Calculations on Ta₅TiC₆ (tantalum titanium carbide) (Cmmm, No. 65) with MACE-MPA-0 (machine-learned potential) yield a unit-cell volume (24 atoms) of 264.1 Å³ and a volume per atom of 11.00 Å³. With r2SCAN+rVV10, we obtain for Sb1 Se6 Zr2 (C2/m, No. 12) a unit cell volume (18 atoms) of 479.3 Å³. With GGA-PBE, we obtain for Ge2 Si1 Sn1 (P3m1, No. 156) a volume of the unit cell of 103.1 Å³, a number of atoms in the cell of 4 and a volume per atom of 25.77 Å³. Calculations on Rb₂W₂O₇ (rubidium tungsten oxide) (P2₁/c, No. 14) with r²SCAN yield a cell volume V of 340.8 Å³ and a number of atoms in the cell of 22. Calculations on intermetallic CuCoAl₂ (Fm3̄m, No. 225) with PET-OMat-S (machine-learned potential) yield a unit cell volume (Z = 4) of 198.4 Å³ and a volume per atom of 12.40 Å³. Calculations on HfTi₄N₅ (hafnium titanium nitride) (Immm, No. 71) with GGA-PBE yield a unit cell volume of 203.1 Å³ and a number of atoms in the cell of 20. With SevenNet-0 (machine-learned potential), we obtain for HgMnSe₂ (mercury manganese selenide) (P3m1, No. 156) a volume of the conventional unit cell (4 atoms) of 113.4 Å³. With LDA, we obtain for intermetallic NiCu₂In (P4/mmm, No. 123) a unit cell volume (Z = 1) of 50.75 Å³ and a volume per atom of 12.69 Å³. With rev-vdW-DF2, we obtain for Na₂O (sodium oxide) (Fm3̄m, No. 225) a unit-cell volume of 170.6 Å³ and a number of formula units Z of 4. Calculations on CuBr₂ (copper bromide) (P4/mmm, No. 123) with PBE+D3(BJ) yield a cell volume V of 88.79 Å³ and a number of atoms in the cell of 3. With r2SCAN+D4, we obtain for As6 Ga7 P1 (R3m, No. 160) a cell volume V (hexagonal axes, Z = 3) of 928.3 Å³. Calculations on Hg2AsBr (P3m1) with PBE+D3(BJ) yield a cell volume (Z = 1) of 111.5 Å³. With rev-vdW-DF2, we obtain for SnI2O3S2 (P3121) a volume of the unit cell of 613.6 Å³ and a number of formula units Z of 3. Calculations on Mg3 S1 Te3 Zn1 (R3m, No. 160) with HSE yield a volume of the conventional unit cell (hexagonal axes) of 709.6 Å³ and a number of formula units Z of 3. With MEAM (force field), we obtain for intermetallic MnCo (P4/mmm, No. 123) a unit cell volume of 22.86 Å³ and a number of atoms in the cell of 2. With LDA, we obtain for Na6Si2O7 (P1) a unit cell volume (Z = 1) of 183.2 Å³. With r²SCAN, we obtain for LiBiI₄ (lithium bismuth iodide) (Imma, No. 74) a volume of the conventional unit cell of 940.6 Å³ and a number of formula units Z of 4. Calculations on intermetallic BaLaPd₂ (P4/mmm, No. 123) with r²SCAN yield a volume of the conventional unit cell (Z = 1) of 107.9 Å³. With SevenNet-l3i5 (machine-learned potential), we obtain for VP₂ (vanadium phosphide) (P6/mmm, No. 191) a cell volume (3 atoms) of 37.03 Å³. Calculations on layered perovskite Na₂La₂Ti₃O₁₀ with r²SCAN yield a volume of the conventional unit cell (Z = 2) of 422.3 Å³. Calculations on AlTa₃N₆ (aluminum tantalum nitride) (Ia3̄, No. 206) with r2SCAN+rVV10 yield a unit-cell volume of 884.0 Å³, a number of formula units Z of 8 and a volume per atom of 11.05 Å³. With GGA-PBEsol, we obtain for Hf₂MoPtSi₂ (hafnium molybdenum platinum silicide) (Pmc2₁, No. 26) a cell volume (12 atoms) of 193.0 Å³. Calculations on La₂AgAuSi₂ (lanthanum silver gold silicide) (C2/m, No. 12) with GGA-PBEsol yield a unit cell volume of 543.4 Å³ and a number of formula units Z of 4. Calculations on B3 O6 Y1 (Ibam, No. 72) with r²SCAN yield a unit cell volume (40 atoms) of 391.6 Å³. Calculations on Ba1 I1 N1 Sr1 (R3̄m, No. 166) with r2SCAN+rVV10 yield a volume of the unit cell (hexagonal axes) of 691.7 Å³ and a number of atoms in the cell of 24. With GGA-PBEsol, we obtain for intermetallic Ti₃Co₂ (P4/mmm, No. 123) a unit cell volume of 134.1 Å³ and a number of atoms in the cell of 10. Calculations on intermetallic Mo₈Ni (I4/mmm, No. 139) with GGA-PBEsol yield a volume of the unit cell (Z = 2) of 267.7 Å³ and a volume per atom of 14.87 Å³. With HISS, we obtain for TiSi (titanium silicide) (P6₃/mmc, No. 194) a cell volume of 57.87 Å³, a number of formula units Z of 2 and a volume per atom of 14.47 Å³. Calculations on Y2AgSn (Fm-3m) with TPSS yield a conventional cell volume of 398.2 Å³ and a number of formula units Z of 4. With GGA-PBEsol, we obtain for Ca₂AgAuAs₂ (calcium silver gold arsenide) (P6̄m2, No. 187) a unit cell volume (Z = 1) of 130.2 Å³. Calculations on intermetallic TaNb (P4/mmm, No. 123) with GGA-PBEsol yield a unit cell volume of 35.19 Å³ and a number of formula units Z of 1. Calculations on Lu2O2Te (P-3m1) with r²SCAN yield a conventional cell volume of 89.15 Å³ and a number of formula units Z of 1.